crystal & symmetry & method & bulk elastic modulus [GPa] \\
\hline
rubidium lead iodide (RbPbI$_3$) & Pnma & r2SCAN+rVV10 & 17 \\